[r²SCAN] Sr6Rh2Au [P-31m]: convex hull distance ΔE_hull = 42 meV atom⁻¹, cohesive energy = 3.08 eV/atom, total density of states (TDOS) at E_F = 0.60 per eV per atom, band-structure Sommerfeld coefficient γ_band = 12.78 mJ/(mol K²), ρ = 4.52 g/cm3, formation energy per atom including spin-orbit coupling = -0.289 eV/atom